| formula | space group | system | theory | remark | result |
|---|---|---|---|---|---|
| Y$_{2}$HfNiCu$_{2}$Al$_{3}$ | Amm2, no. 38 | - | DFT (r2SCAN) | - | modulus of the copper nuclear quadrupole coupling e²Qq/h 10.4 MHz; highest Cu NQR frequency 5.20 MHz |
| MnFeNb4O12 | P21 | - | r2SCAN+U shifted to the HSE06 gap | - | calculated absorption onset energy minus bandgap 0.06 eV; photon energy hν at the 10 per micron onset of direct absorption 3.37 eV; α at 589 nm (direct transitions only) 0.00 per μm; limiting efficiency of a 0.5-micrometre-thick solar cell based on the direct absorption spectrum 7.7 % |
| burpalite (Na$_{2}$CaZrSi$_{2}$O$_{7}$F$_{2}$) | - | P$_{\mathrm{Si}}$ defect, atomic position 4e: 0.1, 0.12, 0.67 | r2SCAN with HSE06 band edges | further charges may be stable | (+/−) CTL above the VBM 5.08 eV; (+/−) CTL below the CBM 1.65 eV |
| W (110)/δ-MoN-type MoN (0001) stack | - | - | r2SCAN+rVV10 | - | reversible work per unit area to separate the interface into two free surfaces 5.39 J m⁻²; W$_{adh}$ (upper limit 2 × metal surface energy) 5.39 J m⁻²; wetting angle θ 68 degrees; equilibrium interface separation d$_{eq}$ 1.22 Å |
| CrSiTe$_{3}$ (chromium silicon telluride) | R$\bar{3}$, no. 148 | +0.8% uniaxial strain parallel to [1$\bar{1}$00] | rVV10 | - | volume per atom 28.5 A^3/atom |
| AgIn$_{8}$Bi$_{2}$ | C2/m, no. 12 | under biaxial strain of -1.2% in the (100) plane | DFT-PBEsol | - | volume per atom 25.7 A^3/atom |
| TbCrTeO$_{6}$ | P$\bar{3}$1c, no. 163 | - | r2SCAN+U | - | average self-force constant of Tb 181 N/m; average self-force constant of Cr 401 N/m; average self-force constant of Te 753 N/m; average self-force constant of O 238 N/m |
| RbCoF3 | P4/mmm | - | SevenNet-0 (machine-learned potential) | - | volume per atom 14.5 A^3/atom |
| TiVMo$_{2}$N$_{2}$ | Amm2, no. 38 | - | r2SCAN+SOC | - | electronic density of states near the Fermi level (within about 0.2 eV) 0.588 states/eV per atom |
| InP/In$_{0.5625}$Ga$_{0.4375}$As$_{0.9375}$P$_{0.0625}$ heterojunction, strained to InP (001) | - | - | HSE06 + spin-orbit coupling | - | CBM of In$_{0.5625}$Ga$_{0.4375}$As$_{0.9375}$P$_{0.0625}$ relative to InP -0.310 eV; VBM of InP relative to In$_{0.5625}$Ga$_{0.4375}$As$_{0.9375}$P$_{0.0625}$ -0.415 eV; calculated band gap E$_{g}$ of InP 1.38 eV; calculated band gap E$_{g}$ of In$_{0.5625}$Ga$_{0.4375}$As$_{0.9375}$P$_{0.0625}$ 0.659 eV |
| Co$_{3}$Ni$_{2}$ | R$\bar{3}$m, no. 166 | - | PBEsol+DMFT | - | largest persistent d-electron local moment in the paramagnet 0.756 Bohr magnetons; largest equal-time local magnetic moment of any d shell 1.615 Bohr magnetons; QP mass enhancement 2.107 |
| MnTe$_{2}$O$_{5}$ | P4$_{2}$/nbc, no. 133 | - | r2SCAN+U | - | magnetization M 0.00 μB per atom |
| ZnInGeAs$_{3}$ | Cm, no. 8 | T = 300 K | r2SCAN+rVV10 | - | cubic anharmonicity of the forces at classical thermal amplitudes as a percentage of the harmonic term 17; four-phonon share of heat-carrying phonon scattering in per cent 11; tunnelling contribution as a percentage of thermal conductivity 1 |
| Al$_{2}$CS | I$\bar{4}$2d, no. 122 | - | PET-OMat-S+D3(BJ) (machine-learned potential) | - | formation energy per atom -0.63 eV atom⁻¹ |
| Rh$_{3}$CuAl$_{4}$ | P4/mmm, no. 123 | - | DFT-PBEsol | - | electronic density of states near the Fermi level (within about 0.2 eV) 0.227 states/eV per atom; Hill shear modulus 99.72 GPa; E$_{Hill}$ 254.4 GPa; C11 308.7 GPa; C12 128.9 GPa; C13 138.9 GPa |
| Zr$_{6}$Zn$_{23}$As | Fm$\bar{3}$m, no. 225 | - | DFT (r2SCAN) | - | occupation n_4p per As atom 3.7; band center ε_4p − E$_{F}$ of occupied As states -4.22 eV |